DFT results

r²SCAN+rVV10 gives CoZnTe2 (R3m, #160) (remark: another spin order may be lower) a total magnetic moment per formula unit of 2.30 μB.
r2SCAN predicts that TiB3O6 (C2/m) has a total spin moment of 0.00 μB/formula unit.
r²SCAN+rVV10 gives CuMn2InS4 (I-42m, #121) a net magnetisation of 0.00 μB per formula unit.
r²SCAN+rVV10 gives Ra2ZnN2 (I4/mmm, #139) a magnetic moment per formula unit of 0.00 μB.
r2SCAN predicts that Ca2MgH6 (P-3m1) has a magnetic moment per formula unit of 0.00 μB.
r2SCAN predicts that Hf3ZnO (Cmcm) has a magnetic moment of 0.00 μB/formula unit.
r2SCAN gives Ba2Ti3MnAs4O2 (Fmmm, #69) (remark: another spin order may be lower) a magnetic moment of 4.29 μB/formula unit.
r2SCAN gives Zr2Ni17 (P63/mmc) a magnetic moment per formula unit of 7.39 μB.
r²SCAN+rVV10 gives Zr4PbC2 (Cmcm, #63) a total magnetic moment of 0.00 μB/formula unit.
HSE06+D3 gives CuAlPI (R3m) a total spin moment of 0.00 μB per formula unit.
r2SCAN gives Li2InGaTe4 (I-4, #82) a total spin moment of 0.00 μB/formula unit.
r2SCAN gives Zr2CoNi (Fm-3m) a net moment of 0.13 μB/formula unit.
r2SCAN predicts that MgTiPt2As2 (R3m, #160) has a magnetic moment per formula unit of 0.00 μB.
SCAN gives Cr3Si-type V3Ge a net magnetisation of 0.5 μB per formula unit.
r2SCAN gives InN (Pa-3, #205) a magnetic moment of 0.00 μB per formula unit.
PBEsol predicts that LiAgBi (P-6m2, #187) has a total spin moment of 0.00 μB/formula unit.
r²SCAN+rVV10 predicts that CsRb2I6Br (Cm, #8) has a total spin moment of 0.00 μB/formula unit.
r²SCAN+rVV10 gives La2Pt2I (P63/mmc, #194) a magnetic moment per formula unit of 0.00 μB.
r2SCAN predicts that MgV2O5 (Cmcm, #63) has a net moment per formula unit of 0.00 μB.
r²SCAN+rVV10 gives YUTe6 (Amm2, #38) (remark: the magnetic order is undecided) a magnetic moment of 2.59 μB per formula unit.
r²SCAN+rVV10 predicts that Rh2Si2Se (P63/mmc, #194) has a total magnetic moment of 0.00 μB/formula unit.
PBEsol gives FeRh2Ge (Fm-3m, #225) (remark: another spin order may be lower) a magnetic moment of 3.52 μB/formula unit.
PBEsol predicts that K2AgNiBr6 (R-3) (remark: another spin order may be lower) has a total magnetic moment of 0.83 μB per formula unit.
r2SCAN gives BaLaAlO4 (P212121, #19) a total magnetic moment of 0.00 μB per formula unit.